First-principles data

| formula | symmetry | theory | wavelength (dip in reflectance) [nm] | reflectance (dip in reflectance) [%] |
|---|---|---|---|---|
| BaOs2P2 | I4/mmm | DFT-r2SCAN | 420 | 34 |